Calculated properties

Q: What does DFT-PBEsol give for Zn2HgSe3 [P1]?
A: The volume of the conventional unit cell (Z = 2) is 261.8 Å³.

Q: What does DFT-HSE06 give for MoNi3 [Pmmn]?
A: The unit cell volume (8 atoms) is 91.41 Å³.

Task: estimate the SevenNet-l3i5 (machine-learned potential) result for PtAgO2 [P2/m].
Answer: unit cell volume (8 atoms) 114.1 Å³

Q: What does EAM (force field) give for TiAu5 [Cmmm]?
A: The unit cell volume (Z = 2) is 208.1 Å³.

Task: estimate the PET-OMat-S (machine-learned potential) result for Hg4SeTe3 [Fmm2].
Answer: unit cell volume (32 atoms) 1131 Å³

Task: estimate the DFT (LDA) result for nickel dioxide [I41/amd].
Answer: unit cell volume 115.9 Å³ and number of formula units Z 4

Task: estimate the DFT-r2SCAN result for Zr6RhBi2 [P-62m].
Answer: unit cell volume (Z = 1) 203.0 Å³ and volume per atom 22.55 Å³

Q: What does PET-MAD-S 1.6 (machine-learned potential) give for orthorhombic platinum silicide [Pnma]?
A: The unit cell volume is 121.3 Å³ and the number of formula units Z is 4.

Q: What does PET-MAD-S 1.6 (machine-learned potential) give for VRu2Ga [P42/mmc]?
A: The unit cell volume (16 atoms) is 215.1 Å³.

Task: estimate the r²SCAN+rVV10 result for Ca2Y3Te4Cl2 [P-3m1].
Answer: unit cell volume (Z = 1) 314.2 Å³

Task: estimate the MACE-MPA-0 (machine-learned potential) result for TaNb3P4 [P1].
Answer: unit cell volume (8 atoms) 124.2 Å³ and volume per atom 15.52 Å³

Task: estimate the DFT-HSE06 result for Ca2Mg2(CN2)N2 [Pnma].
Answer: unit cell volume 502.9 Å³ and number of formula units Z 4

Task: estimate the WC result for gallium nitride [P63/mmc].
Answer: cell volume 39.54 Å³ and number of atoms in the cell 4

Q: What does DFT-r2SCAN give for LiBaAsP6 [P-1]?
A: The cell volume V is 445.1 Å³ and the number of formula units Z is 2.

Q: What does DFT-PBEsol give for WMo3C4 [Imm2]?
A: The conventional cell volume (16 atoms) is 163.0 Å³ and the volume per atom is 10.19 Å³.

Task: estimate the DFT-r2SCAN result for Ag2HgSnS2Se2 [Fmm2].
Answer: cell volume (32 atoms) 844.6 Å³ and volume per atom 26.39 Å³

Q: What does DFT-r2SCAN give for Zr32O9N27 [P3m1]?
A: The unit cell volume is 839.1 Å³, the number of formula units Z is 1 and the volume per atom is 12.34 Å³.

Q: What does DFT-r2SCAN give for CsRbK2O2 [Pmn21]?
A: The volume of the unit cell is 272.3 Å³ and the number of atoms in the cell is 12.

Q: What does DFT-HSE06 give for BaAuGe [P-6m2]?
A: The cell volume V (Z = 1) is 85.35 Å³.

Task: estimate the PBE+D3(BJ) result for melonite (nickel ditelluride).
Answer: unit-cell volume 65.28 Å³, number of atoms in the cell 3 and volume per atom 21.76 Å³

Task: estimate the DFT-r2SCAN result for MgAlGe [Pnma].
Answer: unit cell volume 220.4 Å³, number of atoms in the cell 12 and volume per atom 18.37 Å³

Q: What does DFT-r2SCAN give for Ag2Te3Mo3O16 [C2]?
A: The unit cell volume (Z = 2) is 684.9 Å³.

Q: What does r²SCAN+rVV10 give for PbSO4 [I41/a]?
A: The volume of the conventional unit cell (Z = 4) is 312.5 Å³.

Q: What does DFT-r2SCAN give for K3Cu8Co2S8 [I4/mmm]?
A: The unit-cell volume (Z = 2) is 738.4 Å³ and the volume per atom is 17.58 Å³.